AMSET without the carriers' screening of phonons (r²SCAN's bands fitted to HSE06's, with spin-orbit coupling) run on CuBe2GaTe4 [I-42m] finished: mobility of holes at 600 K by AMSET = 90 cm²/(V s), peak power factor with holes at 600 K by AMSET = 20.8 μW/(cm K²), Seebeck coefficient with 10¹⁹ holes per cm³ at 600 K by AMSET = 325 μV/K, peak figure of merit with holes at 600 K for an assumed lattice = 0.68, mobility of holes at 600 K by AMSET along the second-best axis = 95 cm²/(V s), rate at which polar phonons scatter holes in the pure crystal at 600 K = 39.2 per ps